Simulation summary

Q: What does DFT (PBEsol) give for epsilon-CoSi?
A: The unit cell volume is 85.12 Å³ and the number of formula units Z is 4.

Q: What does r2SCAN meta-GGA give for C2 Li1 N1 O1 Zr3 (space group P4/mmm)?
A: The unit cell volume is 96.32 Å³ and the number of atoms in the cell is 8.

Task: estimate the CHGNet 0.3.0 (machine-learned potential) result for Ge1 O5 W1 (space group Pmm2).
Answer: unit cell volume (Z = 2) 184.5 Å³

Task: estimate the r2SCAN meta-GGA result for L12 CrPt$_{3}$ (space group Pm$\bar{3}$m).
Answer: unit cell volume (Z = 1) 59.15 Å³

Task: estimate the r2SCAN+rVV10 result for C$_{10}$H$_{12}$N$_{2}$O$_{3}$ (space group P2$_{1}$).
Answer: unit cell volume 518.4 Å³ and number of atoms in the cell 54

Task: estimate the DFT (PBE) result for Al1 Ga2 P3 (space group P3m1).
Answer: unit cell volume 250.4 Å³, number of atoms in the cell 12 and volume per atom 20.87 Å³

Task: estimate the SevenNet-l3i5 (machine-learned potential) result for Mo1 Ni1 (space group P2/m).
Answer: unit cell volume (8 atoms) 106.4 Å³

Task: estimate the GFN1-xTB (tight binding) result for Ge3 Si4 Sn1 (space group Pm).
Answer: unit cell volume 190.9 Å³ and number of formula units Z 1

Task: estimate the HSEsol result for Ag1 Ga2 Sc3 (space group P4/mmm).
Answer: unit cell volume (6 atoms) 112.0 Å³

Q: What does r2SCAN meta-GGA give for Heusler Cu$_{2}$CoSn?
A: The unit cell volume is 225.1 Å³ and the number of formula units Z is 4.

Task: estimate the HISS result for Ge2 La1 Mn1 Pd1 (space group F222).
Answer: unit cell volume 395.3 Å³ and number of formula units Z 4

Q: What does r2SCAN meta-GGA give for Ga4 Mg1 O10 Pb3 (space group P1)?
A: The unit cell volume is 264.3 Å³, the number of atoms in the cell is 18 and the volume per atom is 14.68 Å³.

Task: estimate the SCAN result for Ni7GeAs2 (space group I4/mmm).
Answer: unit cell volume (Z = 2) 241.7 Å³ and volume per atom 12.09 Å³

Task: estimate the DFT (PBEsol) result for Co2Ir2Ni (space group Cm).
Answer: unit cell volume (Z = 2) 118.4 Å³

Task: estimate the r2SCAN meta-GGA result for Cu2 In2 S1 Te3 (space group C2).
Answer: unit cell volume (16 atoms) 444.8 Å³ and volume per atom 27.80 Å³

Task: estimate the r2SCAN+U+rVV10 result for KLi2TiCl6 (space group P-1).
Answer: unit cell volume (Z = 1) 248.2 Å³

Q: What does PET-MAD-S 1.6 (machine-learned potential) give for Ag4 Ba1 La1 (space group F$\bar{4}$3m)?
A: The unit cell volume is 580.7 Å³ and the number of atoms in the cell is 24.

Task: estimate the r2SCAN meta-GGA result for ordered Hf$_{0.5}$Ti$_{0.5}$O$_{2}$ (space group P2$_{1}$/c).
Answer: unit cell volume 269.3 Å³, number of atoms in the cell 24 and volume per atom 11.22 Å³

Task: estimate the r2SCAN meta-GGA result for CuSn2Sb (space group R3m).
Answer: unit cell volume (hexagonal axes) 292.0 Å³, number of formula units Z 3 and volume per atom 24.34 Å³

Q: What does r2SCAN+rVV10 give for I1 Sb1 Se1 (space group P2$_{1}$/m)?
A: The unit cell volume is 207.0 Å³, the number of formula units Z is 2 and the volume per atom is 34.50 Å³.

Q: What does r2SCAN meta-GGA give for Hf3Co2Ti2Si5 (space group Pmm2)?
A: The unit cell volume (Z = 1) is 206.8 Å³.

Task: estimate the MACE-MPA-0 (machine-learned potential) result for α-Sn (space group Fd-3m).
Answer: unit cell volume 286.4 Å³ and number of atoms in the cell 8

Task: estimate the DFT (PBEsol) result for O11 Sr4 Ti4 (space group Amm2).
Answer: unit cell volume (Z = 2) 476.6 Å³

Q: What does DFT (PBEsol) give for Cd1 Ga4 P4 Se1 (space group R3m)?
A: The unit cell volume (hexagonal axes, 30 atoms) is 642.8 Å³ and the volume per atom is 21.43 Å³.